Computed values

cubic NbCu7 (No. 225) was studied in MVS, where its density of states within about 0.2 eV of the Fermi level equals 0.459 states/eV per atom, its spin polarisation near the Fermi level equals 34.84 % and its largest spin moment on one atom equals 1.141 μB.

K2LaUS4 (P2/m) was studied in HSE06, where its theoretical band gap equals 0.87 eV.

Within r2SCAN, cubic TiNiAuZn (No. 216) is found to have a volume of 14.3 Å³/atom.

Within r2SCAN, cubic YbB6 (No. 221) is found to have a states at Fermi level with spin-orbit coupling of 0.50 per eV per atom.

Within HSE06, Te vacancy in HgCdTe2 (Pmn21) (site 2a at 0 0.08 0.37) (remark: further charges may be stable) is found to have a transition level above valence band (+2/0) of 0.52 eV and a transition level below conduction band (+2/0) of 0.20 eV.

orthorhombic CaCo2In5 (No. 71) was studied in r2SCAN with spin–orbit coupling, where its magnetic anisotropy constant equals 0.62 MJ/m³ and its magnetic anisotropy energy equals 0.34 meV per magnetic atom.

monoclinic TlPu(CO3)2 (No. 15) was studied in HSE06, where its theoretical least direct gap equals 3.61 eV.

orthorhombic YNi2Si (No. 62) was studied in r2SCAN, where its elastic constant (C44) equals 48.6 GPa, its elastic constant (C55) equals 73.5 GPa and its elastic constant (C66) equals 61.5 GPa.

Hg2Ta2O7 (Fd-3m) was studied in HSE06, where its electronic permittivity equals 5.44, its lowest optical vibration at Γ equals 43 cm⁻¹ and its highest vibration at Γ, with the longitudinal shift equals 917 cm⁻¹.

Within r2SCAN, LuTi4C2O4 (P2/m) is found to have an energy of formation of -2.47 eV/atom.

monoclinic Mg2HfO4 (No. 12) was studied in r2SCAN, where its gap slope with pressure equals 22.0 meV/GPa, its theoretical gap slope with log volume equals -3.10 eV, its theoretical least direct gap slope with log volume equals -3.10 eV and its hydrostatic bulk modulus equals 141 GPa.

cubic ordered Mg2Si0.5Ge0.5O4 (No. 216) (-1.5% biaxial strain parallel to (001)) was studied in TASK, where its theoretical band gap equals 6.16 eV.

Within r2SCAN, tetragonal YMnNiP2 (No. 119) is found to have a log moment slope with log volume of 1.19 and a hydrostatic bulk modulus of 104 GPa.

the orthorhombic Ca4N2S (130) surface (No. 63) was studied in HSE06, as a correction to r2SCAN+rVV10, where its surface ionisation energy by HSE06 at the most stable face equals 3.54 eV and its surface electron affinity by HSE06 equals 1.62 eV.

Within r2SCAN, MgZrAgZn (F-43m) is found to have an elastic constant (C11) of 126 GPa, an elastic constant (C12) of 80.8 GPa and an elastic constant (C44) of 63.8 GPa.

trigonal MgS2O6F2 (No. 147) was studied in r2SCAN+rVV10, where its mean Bader charge (Mg) equals 1.80 e, its mean Bader charge (S) equals 4.14 e, its mean Bader charge (O) equals -1.44 e and its mean Bader charge (F) equals -0.73 e.